## Fr2BiCuCl6 (space group Fm-3m, cubic)
r²SCAN shifted to the HSE06 gap + SOC results
direct-transition absorption coefficient α(589 nm): 0.00 per μm
maximum theoretical PV efficiency for a 0.5-micrometer-thick absorber (direct absorption only): 10.1 %

## Cs2LiScAt6 (space group Fm-3m, cubic)
r²SCAN shifted to the HSE06 gap + SOC results
direct-transition absorption coefficient α(589 nm): 0.00 per μm
maximum theoretical PV efficiency for a 0.5-micrometer-thick absorber (direct absorption only): 15.2 %